hafnium zirconium titanium silicide Hf2ZrTiSi4 (Pm) | DFT-PBEsol | unit-cell volume 130.7 Å³ | number of formula units Z 1 | volume per atom 16.34 Å³